Compound & Symmetry & Functional & Convex hull distance ΔE_hull [meV per atom] & Atomization energy per atom [eV/atom] & Electronic DOS g(EF) [per eV per atom] & Unenhanced Sommerfeld coefficient γ [mJ/(mol K²)] & Volumetric mass density [g/cm³] & Formation energy with SOC [eV/atom] \\
\hline
tetragonal Ca-Au-Zn compound Ca5Au4Zn & P4/mmm, tetragonal & r2SCAN meta-GGA & 53 & 3.25 & 0.71 & 16.8 & 7.41 & -0.703 \\